DFT results

Within DFT (r2SCAN), zirconium telluride (Zr₅Te₄) [I4/m] (at T = 300 K) is found to have a cubic forces at classical thermal displacements percent of harmonic of 16, a four phonon percent of heat carrying phonons scattering of 3 and a tunnelling percent of conductivity of 2.